Computed values

PBEsol gives Co2Fe9Mn in P4/mmm, no. 123 (remark: another spin order may be lower) a magnetic moment of 24.53 μB per formula unit.

PBE gives As2CoNiO6 in P4mm, no. 99 (remark: another spin order may be lower) a total spin moment per formula unit of 1.44 μB.